Calculated properties

BaY2ZnS5 [I4/mcm] by DFT (r2SCAN) => ΔHf -2.07 eV atom⁻¹
TaMnNi6 [P4/mmm] by DFT (PBEsol) => ΔHf -0.24 eV atom⁻¹
RbScGeTe3 [P21/m] by r²SCAN+rVV10 => ΔHf -1.01 eV atom⁻¹
Mg3Sb2 [P-3m1] by LAK => ΔHf -0.33 eV atom⁻¹ [measured: formation enthalpy -68.1 kcal/mol, or -0.591 eV/atom]
CaCe2Se2F4 [I4/mmm] by DFT (r2SCAN) => ΔHf -3.56 eV atom⁻¹
Ca2SnTe2Se [C2/m] by hybrid DFT (HSE06) => ΔHf -1.35 eV atom⁻¹
In0.967B0.033N [P63mc], random alloy by DFT (r2SCAN) => ΔHf -0.09 eV atom⁻¹
Hg2SO4 [P2/c] by BEEF-vdW => ΔHf -0.88 eV atom⁻¹ [measured: formation enthalpy -743.1 kJ/mol (monoclinic, 298 K)]
Mg2ZnS2Se [Cmc21] by DFT (PBEsol) => ΔHf -1.16 eV atom⁻¹
Sr6Ce2O9 [Cmcm] by DFT (r2SCAN) => ΔHf -3.15 eV atom⁻¹
LaRu0.75Co0.25Si [P4/nmm], random alloy by r²SCAN+rVV10 => ΔHf -0.78 eV atom⁻¹
Sc4RhAu2Zn [R-3m] by DFT (r2SCAN) => ΔHf -0.78 eV atom⁻¹